First-principles data

Within r2SCAN, monoclinic PtPdNi2SiGe3 (space group #6) is found to have a mean density of states in a window of roughly ±0.4 eV centred on EF of 0.303 states/eV per atom and a formation energy referenced to the Pm phases of PtPdNi2Ge4 and PtPdNi2Si4 of 6.672 meV/atom.